Simulation summary

Li₂O (Pn3̄m, #224) | DFT (LDA) | unit cell volume 67.79 Å³ | number of atoms in the cell 6
PaKRb₂S₄ (P2/m, #10) | r2SCAN+rVV10 | cell volume (Z = 1) 239.7 Å³
CsCl-type InRh (Pm3̄m, #221) | TM | unit cell volume 32.71 Å³ | number of atoms in the cell 2 | volume per atom 16.35 Å³
YSc₄N₅ (R3̄m, #166) | DFT-PBE | volume of the unit cell (hexagonal axes, 30 atoms) 363.5 Å³
Zr2Pt2S2Te5Se (Cm) | r2SCAN+D3(BJ) | cell volume V 598.0 Å³ | number of formula units Z 2
Al₄In₈SbAs₁₁ (P1, #1) | r2SCAN+rVV10 | cell volume 638.4 Å³ | number of formula units Z 1
HfSiO₄ (R3̄m, #166) | SevenNet-0 (machine-learned potential) | unit cell volume (hexagonal axes) 170.3 Å³ | number of formula units Z 3
chalcopyrite InCuS₂ | DFT-PBEsol | conventional cell volume (16 atoms) 332.5 Å³
ZnTe (P63mc) | PET-OMat-S (machine-learned potential) | conventional cell volume (8 atoms) 236.4 Å³
Sc₂GeTe₄ (Imma, #74) | r2SCAN+rVV10 | unit-cell volume 813.4 Å³ | number of atoms in the cell 28
PdCoTi₂ (P4/mmm, #123) | EAM (force field) | cell volume 61.57 Å³ | number of atoms in the cell 4 | volume per atom 15.39 Å³
Mn₃V₄KO₁₂ (P1, #1) | PBE+U | cell volume V 213.8 Å³ | number of formula units Z 1 | volume per atom 10.69 Å³
LiTl2GaF6 (P-3m1) | DFT-HSE06 | unit cell volume (Z = 1) 160.4 Å³ | volume per atom 16.04 Å³
BeCu2Br2Cl2 (Fmm2) | DFT-r2SCAN | cell volume V (28 atoms) 613.0 Å³
Mo₂NaSbO₈ (C2, #5) | DFT-r2SCAN | cell volume V 329.5 Å³ | number of atoms in the cell 24 | volume per atom 13.73 Å³
wurtzite CdO | DFT-r2SCAN | volume of the conventional unit cell (Z = 2) 65.87 Å³